DFT results

| Formula | Symmetry | Functional | Remark | Result |
|---|---|---|---|---|
| Ru6CoNi | Pm-3 | PBEsol | - | unit-cell volume (8 atoms) 103.5 Å³; volume per atom 12.94 Å³ |
| NaLi2Bi | Fm-3m | r2SCAN | - | volume of the unit cell (Z = 4) 337.0 Å³; volume per atom 21.06 Å³ |
| HfTi2Ni2 | P4/mbm | r2SCAN | - | cell volume (10 atoms) 151.5 Å³; volume per atom 15.15 Å³ |
| Sc2ZrCo9 | R-3m | r2SCAN | - | cell volume (hexagonal axes, Z = 3) 476.3 Å³ |
| alpha-Si3N4 | P31c | PBE | - | unit cell volume 298.9 Å³; number of atoms in the cell 28 |
| Cd2ZnBe7Te10 | P-4m2 | r2SCAN+rVV10 | - | volume of the conventional unit cell 503.2 Å³; number of atoms in the cell 20; volume per atom 25.16 Å³ |
| SrCuIn5 | Cm | r2SCAN | - | unit cell volume 3222 Å³; number of atoms in the cell 126; volume per atom 25.57 Å³ |
| In2HfS3 | P2_1/m | rev-vdW-DF2 | - | volume of the unit cell (Z = 2) 294.2 Å³ |
| SnMo2O8 | P2/c | HSE06 | - | cell volume V 269.9 Å³; number of atoms in the cell 22 |
| LiMg14BiO16 | P4/mmm | SevenNet-l3i5 (machine-learned potential) | - | cell volume V 329.0 Å³; number of formula units Z 1 |
| MoW3Se12 | P4 | PBE+D3(BJ) | - | unit cell volume 443.7 Å³; number of formula units Z 1 |
| Mn2AlZn | P4/mmm | PBEsol | - | volume of the unit cell (4 atoms) 50.10 Å³; volume per atom 12.53 Å³ |
| TiAl3-type Pd3In | I4/mmm | rev-vdW-DF2 | - | volume of the unit cell (Z = 2) 130.5 Å³ |
| Ti2Pt3 | C2/m | SevenNet-l3i5 (machine-learned potential) | - | cell volume (Z = 2) 156.2 Å³; volume per atom 15.62 Å³ |
| NbRu2RhAl2 | P2/m | r2SCAN | - | volume of the unit cell (6 atoms) 85.23 Å³ |
| LiPSe2 | Cc | PBE+D3(BJ) | - | unit-cell volume (16 atoms) 314.9 Å³ |
| VSbO4 | I41md | r2SCAN | - | unit-cell volume (24 atoms) 264.0 Å³; volume per atom 11.00 Å³ |
| NbV4O5 | I4/m | r2SCAN+U | - | unit cell volume (Z = 2) 223.0 Å³ |
| BaZrN2 | P4/nmm | r2SCAN+rVV10 | - | cell volume V 144.6 Å³; number of formula units Z 2 |
| HfNb3S6 | R-3 | PBEsol | - | unit-cell volume (hexagonal axes) 1221 Å³; number of atoms in the cell 60 |
| TeO2 | C2 | SevenNet-l3i5 (machine-learned potential) | - | conventional cell volume (12 atoms) 199.8 Å³ |
| InAlO3 | R32 | PET-MAD-S 1.6 (machine-learned potential) | - | cell volume (hexagonal axes) 316.0 Å³; number of atoms in the cell 30 |
| K3AgH4 | Imm2 | r2SCAN | - | volume of the conventional unit cell (16 atoms) 311.2 Å³ |
| Ti2SiO | R3m | MACE-MPA-0 (machine-learned potential) | doubtful: it relaxed to a cell whose proportions differ from the given one's by over 8% | conventional cell volume (hexagonal axes) 147.6 Å³; number of formula units Z 3 |
| Cr3O8 | P4_2/mcm | r2SCAN+U | - | cell volume (Z = 2) 454.5 Å³; volume per atom 20.66 Å³ |
| Sr3La2PuTe6 | C2/m | r2SCAN+rVV10 | - | unit cell volume 835.9 Å³; number of atoms in the cell 24 |
| Pb8Mg2Te5SSe4 | Amm2 | HSE06 | - | cell volume 1230 Å³; number of atoms in the cell 40 |
| Zn2CdHgS4 | P-42m | PBEsol | - | unit cell volume 175.4 Å³; number of atoms in the cell 8 |
| WMoS2Se2 | P3m1 | optB88-vdW | - | unit-cell volume (6 atoms) 118.5 Å³ |
| ZnGa2Se4 | Fd-3m | HSE06 | - | conventional cell volume (Z = 8) 1229 Å³; volume per atom 21.95 Å³ |
| NaAsSeTe | P3m1 | AM05 | - | cell volume 137.6 Å³; number of atoms in the cell 4 |
| Mg2CdSe3 | Cc | r2SCAN | - | unit cell volume (Z = 4) 650.2 Å³ |